r2SCAN run on CaRh2O4 (Pmmn, orthorhombic) finished: volumetric mass density = 5.93 g/cm³, E_compound − E_competing phases = 84 meV/atom, E_coh = 5.05 eV/atom
r2SCAN run on Mo2CGe (P-6m2, hexagonal) finished: E_f = 0.0 eV/atom
r²SCAN+rVV10 run on NaBO2 (R-3c, rhombohedral) finished: net spin moment = 0.0 μB/atom
r²SCAN+rVV10 run on Cu2ZnTcO6 (P-1, triclinic) finished: atomic volume = 11 Å3/atom